Calculated properties

According to DFT (LDA), Cu3Au-type Ni3Pt has a magnetic moment of 2.08 μB per formula unit.

According to DFT (r2SCAN), TcSi15N32 [R-3, no. 148] has a total spin moment of 0.00 μB/formula unit.

According to r2SCAN+U+rVV10, MoKCl6 [Cm, no. 8] has a net moment per formula unit of 0.00 μB.

At the hybrid DFT (HSE06) level, NaAs [P212121, no. 19] shows a magnetic moment per formula unit of 0.00 μB.

According to HSE06+D3, GaSe2 [P-1, no. 2] has a M_tot per f.u. of 0.00 Bohr magnetons.

At the r2SCAN+rVV10 level, RhCaP [P63/mmc, no. 194] shows a net moment per formula unit of 0.00 μB.

At the DFT (r2SCAN) level, RuTc3Y2 [P63/mmc, no. 194] shows a total spin moment of 0.00 μB/formula unit.

At the DFT-PBEsol level, Ni2PtPdCo2Fe6 [Cm, no. 8] (remark: another spin order may be lower) shows a total magnetic moment per formula unit of 20.56 μB.